First-principles data

compound & symmetry & method & result \\
\hline
Hf₂Al & #139 & r2SCAN meta-GGA & elastic tensor component C13 109.6 GPa; elastic tensor component C33 138.6 GPa; elastic tensor component C44 119.2 GPa; Voigt-Reuss-Hill Poisson ratio ν_VRH 0.305; longitudinal acoustic velocity (polycrystalline average) 4.232 km/s; transverse acoustic velocity vT in polycrystalline form 2.241 km/s \\
Ca₃Fe₂PbO₉ & #164 & DFT (PBEsol) & elastic tensor component C13 49.39 GPa; elastic tensor component C33 88.51 GPa; elastic tensor component C44 55.64 GPa; highest spin magnetic moment among all atomic sites 2.206 μ_B; Voigt-Reuss-Hill Poisson ratio ν_VRH 0.237; longitudinal acoustic velocity (polycrystalline average) 5.442 km/s \\
Li2AgAsS4 & I-42m & DFT (PBEsol) & elastic tensor component C13 33.82 GPa; elastic tensor component C33 44.93 GPa; elastic tensor component C44 14.81 GPa; Voigt-Reuss-Hill Poisson ratio ν_VRH 0.351; longitudinal acoustic velocity (polycrystalline average) 4.239 km/s; transverse acoustic velocity vT in polycrystalline form 2.029 km/s \\
Cs₂InH₅ & #123 & DFT (PBEsol) & elastic tensor component C13 10.23 GPa; elastic tensor component C33 49.98 GPa; elastic tensor component C44 16.11 GPa; Voigt-Reuss-Hill Poisson ratio ν_VRH 0.203; longitudinal acoustic velocity (polycrystalline average) 2.985 km/s; transverse acoustic velocity vT in polycrystalline form 1.822 km/s \\
Cd₅OS₄ & #119 & r2SCAN meta-GGA & elastic tensor component C13 61.13 GPa; elastic tensor component C33 69.34 GPa; elastic tensor component C44 22.83 GPa; Voigt-Reuss-Hill Poisson ratio ν_VRH 0.388; longitudinal acoustic velocity (polycrystalline average) 4.204 km/s; transverse acoustic velocity vT in polycrystalline form 1.800 km/s \\
WMn₂Ge & #123 & DFT (PBEsol) & elastic tensor component C13 182.9 GPa; elastic tensor component C33 453.7 GPa; elastic tensor component C44 87.28 GPa; Voigt-Reuss-Hill Poisson ratio ν_VRH 0.325; longitudinal acoustic velocity (polycrystalline average) 5.790 km/s; transverse acoustic velocity vT in polycrystalline form 2.948 km/s \\
HfCo₇ & #187 & DFT (PBEsol) & elastic tensor component C13 138.8 GPa; elastic tensor component C33 381.4 GPa; elastic tensor component C44 82.73 GPa; highest spin magnetic moment among all atomic sites 1.571 μ_B; Voigt-Reuss-Hill Poisson ratio ν_VRH 0.347; longitudinal acoustic velocity (polycrystalline average) 5.353 km/s \\
Sc₂LaCu & #99 & DFT (PBEsol) & elastic tensor component C13 48.94 GPa; elastic tensor component C33 63.08 GPa; elastic tensor component C44 28.26 GPa; isotropically averaged Drude plasma energy 3.042 eV; Drude ħω_p (ab-plane component) 3.462 eV; c-axis Drude plasma frequency 1.948 eV \\
SrPbSe2 & R-3m & DFT (PBEsol) & elastic tensor component C13 38.25 GPa; elastic tensor component C33 75.23 GPa; elastic tensor component C44 41.60 GPa; Voigt-Reuss-Hill Poisson ratio ν_VRH 0.263; longitudinal acoustic velocity (polycrystalline average) 3.665 km/s; transverse acoustic velocity vT in polycrystalline form 2.077 km/s \\
CdZrZn₂ & #123 & DFT (PBEsol) & elastic tensor component C13 82.43 GPa; elastic tensor component C33 112.5 GPa; elastic tensor component C44 69.71 GPa; isotropically averaged Drude plasma energy 5.532 eV; Drude ħω_p (ab-plane component) 5.683 eV; c-axis Drude plasma frequency 5.217 eV \\
LaYCuZn & #99 & DFT (PBEsol) & elastic tensor component C13 52.59 GPa; elastic tensor component C33 88.21 GPa; elastic tensor component C44 30.46 GPa; isotropically averaged Drude plasma energy 4.105 eV; Drude ħω_p (ab-plane component) 4.247 eV; c-axis Drude plasma frequency 3.807 eV \\
Mg₂CdZnO₄ & #121 & HSE06 hybrid DFT & elastic tensor component C13 111.4 GPa; elastic tensor component C33 142.1 GPa; elastic tensor component C44 67.34 GPa; Voigt-Reuss-Hill Poisson ratio ν_VRH 0.352; longitudinal acoustic velocity (polycrystalline average) 6.165 km/s; transverse acoustic velocity vT in polycrystalline form 2.943 km/s \\
In₂Al₅As₄P₃ & #160 & DFT (PBEsol) & elastic tensor component C13 39.46 GPa; elastic tensor component C33 140.6 GPa; elastic tensor component C44 32.78 GPa; Voigt-Reuss-Hill Poisson ratio ν_VRH 0.279; Vickers hardness predicted by an empirical model 5.670 GPa; longitudinal acoustic velocity (polycrystalline average) 5.620 km/s \\
Cd₂SnSiN₄ & #82 & DFT-LDA & elastic tensor component C13 137.6 GPa; elastic tensor component C33 202.9 GPa; elastic tensor component C44 103.4 GPa; Voigt-Reuss-Hill Poisson ratio ν_VRH 0.308; longitudinal acoustic velocity (polycrystalline average) 6.220 km/s; transverse acoustic velocity vT in polycrystalline form 3.276 km/s \\
TiPd₂In & #123 & DFT (PBEsol) & elastic tensor component C13 121.8 GPa; elastic tensor component C33 174.7 GPa; elastic tensor component C44 53.73 GPa; Voigt-Reuss-Hill Poisson ratio ν_VRH 0.385 \\
Ga₇AlP₄As₄ & #156 & DFT (PBEsol) & elastic tensor component C13 33.38 GPa; elastic tensor component C33 169.7 GPa; elastic tensor component C44 37.20 GPa; Voigt-Reuss-Hill Poisson ratio ν_VRH 0.249; Vickers hardness predicted by an empirical model 6.974 GPa \\